First-principles data

La4IrSe2S (P2/m) was studied in r²SCAN+rVV10, where its hull distance equals 16 meV/atom, its cohesive energy per atom equals 6.06 eV/atom, its density of states at the Fermi level equals 0.63 per eV per atom, its bare linear specific-heat coefficient γ_b equals 11.92 mJ/(mol K²), its mass density equals 7.08 g/cc and its formation energy with SOC equals -1.926 eV/atom. La2GaBi (Cmcm) was studied in r²SCAN+rVV10, where its hull distance equals 70 meV/atom, its cohesive energy per atom equals 4.44 eV/atom, its density of states at the Fermi level equals 0.44 per eV per atom, its bare linear specific-heat coefficient γ_b equals 4.12 mJ/(mol K²), its mass density equals 7.04 g/cc and its formation energy with SOC equals -0.923 eV/atom. A (10-10)-cut slab of Ti2Sn (approx. thickness 8 Å, Si instead of the outermost Sn) was studied in PBEsol+DMFT, where its electronic specific heat coefficient equals 10.554 mJ/(mol K²). orthorhombic TiWB4 (Immm) was studied in r²SCAN, where its hull distance equals 87 meV/atom, its cohesive energy per atom equals 6.89 eV/atom, its density of states at the Fermi level equals 0.30 per eV per atom, its bare linear specific-heat coefficient γ_b equals 4.26 mJ/(mol K²), its mass density equals 8.89 g/cc and its formation energy with SOC equals -0.643 eV/atom.